DFT results

| compound | system | functional | remark | result |
|---|---|---|---|---|
| Ta<sub>2</sub>O<sub>5</sub> glass | iron atom occupying a tantalum site, avg. over sites | HSE06 | this method failed its lab check; a learned potential made the glass | effective U for charge state -2 2.27 eV |
| ZrO<sub>2</sub> glass | iodine atom occupying an oxygen site, avg. over sites | HSE06 | this method failed its lab check; a learned potential made the glass; only 2 of 6 sites gave a value | effective U for charge state 0 0.31 eV |